DFT (r2SCAN) predicts that intermetallic SrIr2GaSn [#129] has a minimum iridium–gallium bond distance d_min of 2.52 angstrom, a minimum iridium–tin bond distance d_min of 2.63 angstrom and a minimum strontium–tin bond distance d_min of 3.38 angstrom.